Calculated properties

Ba3Sr in P-6m2 | r²SCAN | V/N: 64.4 Å3/atom
monoclinic Ti3La4O8S4 in C2, No. 5 | r²SCAN | V/N: 16.1 Å3/atom